Calculated properties

crystal  space group  functional  remark  result
CsSnSb  No. 156  HSEsol  -  unit cell volume (Z = 1) 119.3 Å³; volume per atom 39.76 Å³
Ba₂PdO₃  No. 71  DFT-r2SCAN  -  unit cell volume (Z = 2) 210.1 Å³; volume per atom 17.51 Å³
Ni₂FeF₇  No. 4  r2SCAN+U  -  unit cell volume 233.2 Å³; number of atoms in the cell 20
MgZn₅S₃Se₃  No. 156  WC  -  unit cell volume 255.7 Å³; number of formula units Z 1
Fe₂As₃Se  No. 6  DFT-r2SCAN  -  unit cell volume (Z = 1) 94.32 Å³; volume per atom 15.72 Å³
LiMgCd2ZnAlS6  P1  r2SCAN+rVV10  -  unit cell volume (12 atoms) 261.8 Å³
RuTi₂  No. 139  DFT-PBEsol  doubtful: it relaxed to a cell whose proportions differ from the given one's by over 8%  unit cell volume 88.74 Å³; number of atoms in the cell 6
V₅CuFe₄  No. 123  DFT-r2SCAN  doubtful: it relaxed to a cell whose proportions differ from the given one's by over 8%  unit cell volume 129.0 Å³; number of atoms in the cell 10
Ca₄Bi₆O₁₃  No. 38  DFT-r2SCAN  -  unit cell volume (46 atoms) 749.8 Å³
hcp Sc  P63/mmc  DFT (LDA)  -  unit cell volume 45.00 Å³; number of atoms in the cell 2; volume per atom 22.50 Å³
cinnabar (HgS)  No. 154  DFT (LDA)  -  unit cell volume 125.8 Å³; number of formula units Z 3; volume per atom 20.96 Å³
ScVO₃  No. 73  DFT-r2SCAN  -  unit cell volume 886.4 Å³; number of formula units Z 16
MgCuGa  No. 38  DFT-r2SCAN  -  unit cell volume 372.0 Å³; number of formula units Z 8
CoSi₂  No. 140  DFT-r2SCAN  -  unit cell volume (12 atoms) 142.0 Å³
SnGeOF2  C2/m  r2SCAN+rVV10  -  unit cell volume (Z = 4) 334.0 Å³
Mg₄Rh₈AlSi₃  No. 221  DFT-PBEsol  -  unit cell volume (16 atoms) 211.4 Å³
Er₂MgTe₄  No. 227  r2SCAN+rVV10  -  unit cell volume (Z = 8) 1902 Å³
MnZn  Pm-3m  DFT (LDA)  not the ground state  unit cell volume (2 atoms) 24.43 Å³
Mg₄Ag₄Sb₃As  No. 215  PET-OMAD-S (machine-learned potential)  -  unit cell volume (12 atoms) 262.8 Å³
Ca₄ZnO₅  No. 79  DFT-PBEsol  -  unit cell volume 256.4 Å³; number of formula units Z 2; volume per atom 12.82 Å³
Cs2RhSe2  Immm  r2SCAN+rVV10  -  unit cell volume 315.3 Å³; number of formula units Z 2
Sc₄CSeS  No. 74  DFT-PBEsol  -  unit cell volume 533.9 Å³; number of formula units Z 4; volume per atom 19.07 Å³
InGa₃N₄  No. 6  r2SCAN+D3(BJ)-ATM  -  unit cell volume 98.22 Å³; number of atoms in the cell 8; volume per atom 12.28 Å³
CuPt-ordered GaAlAs2  R3m  DFT-PBE  -  unit cell volume (hexagonal axes) 283.8 Å³; number of formula units Z 3; volume per atom 23.65 Å³
PtGeSe  No. 29  r2SCAN+rVV10  -  unit cell volume 220.4 Å³; number of atoms in the cell 12; volume per atom 18.37 Å³
Al  Fm-3m  revPBE+D3(BJ)  -  unit cell volume 60.28 Å³; number of atoms in the cell 4; volume per atom 15.07 Å³
Hf₂Ti₂Ni₄Si₃Ge  No. 8  DFT-r2SCAN  -  unit cell volume 363.7 Å³; number of atoms in the cell 24; volume per atom 15.16 Å³
CsRuIrAs₂  No. 119  DFT-r2SCAN  -  unit cell volume 243.5 Å³; number of formula units Z 2
CaI₂  No. 164  optB88-vdW  -  unit cell volume (Z = 1) 120.5 Å³
gray As  No. 166  vdW-DF-cx  -  unit cell volume (hexagonal axes) 127.1 Å³; number of atoms in the cell 6
Cs(NH₃)₂Te  No. 15  r2SCAN+rVV10  -  unit cell volume (Z = 4) 590.4 Å³
BaSrMgSb₂  No. 36  r2SCAN+rVV10  -  unit cell volume (Z = 4) 708.2 Å³; volume per atom 35.41 Å³